| formula | symmetry | system | theory | remark | result |
|---|---|---|---|---|---|
| ZrGaAl2 | P4/mmm, #123 | (112)-oriented surface | r²SCAN | - | work function 4.2 eV |
| Si5C3 | P3m1 | neutral C-on-Si antisite (site 5 of 5), 32-atom cell | GFN1-xTB (tight binding) | - | DOS within ~0.4 eV of EF 0.207 states/eV per atom |
| Fm-3m silver(100)/Cmce potassium peroxide (010) stack | - | - | r2SCAN+rVV10 | this method failed a lab check: work of separation | ideal work of separation 0.475 J/m^2 |
| CsIn3F10 | Pmma | - | r²SCAN | without LO-TO splitting | ω_max(Γ) 582 1/cm |
| CBrAs | R3m, #160 | -1.5% biaxial strain in the (0001) plane | r2SCANh | - | calculated E_gap 3.8 eV |
| Mg5NiO6 | C2/m, #12 | - | HSE | - | calculated smallest direct gap 5.69 eV |
| TiPd3Au4 | Immm, #71 | - | r²SCAN | - | bulk modulus 168 GPa |
| Zn0.1875Mg0.8125S0.1875Se0.8125–ZnS0.3125Se0.125Te0.5625 heterointerface, (001) orientation, at the in-plane lattice constant of InP | - | - | HSE06+SOC | - | Ec(ZnS0.3125Se0.125Te0.5625) - Ec(Zn0.1875Mg0.8125S0.1875Se0.8125) -0.027 eV; Ev(Zn0.1875Mg0.8125S0.1875Se0.8125) - Ev(ZnS0.3125Se0.125Te0.5625) -1.331 eV; calculated band gap of Zn0.1875Mg0.8125S0.1875Se0.8125 3.278 eV; calculated band gap of ZnS0.3125Se0.125Te0.5625 1.919 eV |
| TiRu3O8 | Immm, #71 | dilute limit of Sn doping | r²SCAN | it replaces Ru | solution enthalpy at the solid solubility limit 0.36 eV; solute relaxation volume 5.0 Å³ per solute atom |
| Cs2PdTeO6 | P-3m1, #164 | - | HSE | - | calculated smallest direct gap 4.03 eV; calculated E_gap with SO coupling 3.77 eV; calculated minimum direct band gap with spin-orbit coupling 4.02 eV |
| Fm-3m copper(111)/Fm-3m cobalt(111) stack | - | - | r2SCAN+rVV10 | - | ideal work of separation 4.19 J/m^2; shortest interatomic distance across the interface 2.53 Å; ΔΦ (Cu relative to Co) -0.190 eV |
| SrMnAl3 | Pm-3m | - | r²SCAN | With all its spins parallel, the crystal lies 146 meV per spin above this order in r2SCAN, which is far less than in the model. So its spins don't follow the model, and none of these values can be relied on | Neel temperature 980 K; molecular-field ordering temperature 1320 K; Curie-Weiss temperature θCW -1060 K; width of the magnon spectrum 546 meV; maximum magnon velocity 220 km s⁻¹ |